First-principles data

monoclinic ordered Hg0.5Zn0.5S0.5Se0.5 in Cm, monoclinic by PBEsol => electron effective mass 0.04 m_e
Li2ErSbS4 in P2/m by r2SCAN => electron effective mass 0.44 m_e
monoclinic Ga2AlPAs2 in Cm, monoclinic by LDA (remark: doubtful) => electron effective mass 0.09 m_e
Cd2ClF3 in Cmcm by r2SCAN => electron effective mass 0.40 m_e
EuSO4 in Pnma by r2SCAN => electron effective mass 0.51 m_e
monoclinic NpOF3 in C2/m, monoclinic by r2SCAN+rVV10 => electron effective mass 18.00 m_e
orthorhombic ordered Zn2Al0.5Ga1.5O5 in Fmm2, orthorhombic by r2SCAN => electron effective mass 0.25 m_e
rhombohedral PbHfS3 in R3c, rhombohedral, -2.4% biaxial strain in the (0001) plane, other dimensions held by GLLB-SC => electron effective mass 0.42 m_e
orthorhombic FrCeZnSe3 in Cmcm, orthorhombic by r2SCAN+rVV10 => electron effective mass 13.00 m_e
LuBiO3 in Pnma by r2SCAN => electron effective mass 0.78 m_e
orthorhombic KLiSe in Pnma, orthorhombic by PBEsol => electron effective mass 0.26 m_e
RbReCl4 in Cmcm by r2SCAN+rVV10 => electron effective mass 9.00 m_e
monoclinic LiSrGaN2 in C2/m, monoclinic by r2SCAN => electron effective mass 0.27 m_e
tetragonal KMg4P3 in P4/mmm, tetragonal by MGGAC => electron effective mass 0.42 m_e
tetragonal CaPb4Te5 in I4/m, tetragonal by TM => electron effective mass 0.21 m_e
monoclinic Sr2HgO2Br2 in C2/m, monoclinic by r2SCAN => electron effective mass 0.51 m_e